Within DFT-r2SCAN, In4Pt15Mn (P4/mmm) is found to have a ΔHf of -0.45 eV per atom.